DFT results

MnGaSe3 (space group #62) by r²SCAN -> mean energy of the filled selenium 4p states measured from the Fermi level -2.96 eV
Ba2LaIn2Sb4 (space group #12) by r²SCAN+rVV10 -> mean energy of the filled indium 5s states measured from the Fermi level -6.19 eV, occupation n_5p per In atom 1.9, occupation n_5s per Sb atom 1.6, mean energy of the filled antimony 5s states measured from the Fermi level -9.53 eV, occupation n_5p per Sb atom 4.0, mean energy of the filled antimony 5p states measured from the Fermi level -2.76 eV
La4BiAsTe2 (space group #10) by r²SCAN+rVV10 -> mean energy of the filled bismuth 6p states measured from the Fermi level -2.30 eV, occupation n_4s per As atom 1.5, mean energy of the filled arsenic 4s states measured from the Fermi level -10.60 eV, occupation n_4p per As atom 3.8, mean energy of the filled arsenic 4p states measured from the Fermi level -2.63 eV, occupation n_5s per Te atom 1.6
Tl3NiCl6 (space group #14) by r²SCAN+U+rVV10 -> mean energy of the filled chlorine 3p states measured from the Fermi level -2.68 eV
CaIn2Sb2 (space group #194) by r²SCAN+rVV10 -> mean energy of the filled antimony 5p states measured from the Fermi level -2.93 eV
Y6SnS4 (space group #63) by r²SCAN -> mean energy of the filled sulfur 3p states measured from the Fermi level -5.45 eV
PdSnTe3 (space group #11) by r²SCAN+rVV10 -> mean energy of the filled tellurium 5s states measured from the Fermi level -11.60 eV, occupation n_5p per Te atom 4.2, mean energy of the filled tellurium 5p states measured from the Fermi level -3.17 eV
Sm3TiSb5 (space group P63/mcm) by r²SCAN+rVV10 -> mean energy of the filled antimony 5p states measured from the Fermi level -2.78 eV
Ca2BiAs2 (space group P4/mbm) by r²SCAN+rVV10 -> mean energy of the filled arsenic 4p states measured from the Fermi level -1.73 eV
Ca3Cu2Ge2P4 (space group P-3m1) by r²SCAN+rVV10 -> mean energy of the filled phosphorus 3p states measured from the Fermi level -3.75 eV
Rb2CuAmCl6 (space group #12) by r²SCAN+rVV10 -> mean energy of the filled americium 5f states measured from the Fermi level -0.82 eV, occupation n_3p per Cl atom 5.5, mean energy of the filled chlorine 3p states measured from the Fermi level -3.82 eV
La8GeP3Te4 (space group #166) by r²SCAN+rVV10 -> mean energy of the filled germanium 4p states measured from the Fermi level -1.37 eV, occupation n_3p per P atom 3.8, mean energy of the filled phosphorus 3p states measured from the Fermi level -2.57 eV, occupation n_5s per Te atom 1.6, mean energy of the filled tellurium 5s states measured from the Fermi level -11.78 eV, occupation n_5p per Te atom 4.4
YCu2Te3 (space group #12) by r²SCAN+rVV10 -> mean energy of the filled tellurium 5p states measured from the Fermi level -2.50 eV
TlAgSbTe3 (space group #11) by r²SCAN+rVV10 -> mean energy of the filled antimony 5s states measured from the Fermi level -8.89 eV, occupation n_5p per Sb atom 2.8, occupation n_5s per Te atom 1.8, mean energy of the filled tellurium 5s states measured from the Fermi level -10.78 eV, occupation n_5p per Te atom 4.3, mean energy of the filled tellurium 5p states measured from the Fermi level -2.17 eV
Ba2CuZrSe5 (space group #36) by r²SCAN+rVV10 -> mean energy of the filled selenium 4p states measured from the Fermi level -2.23 eV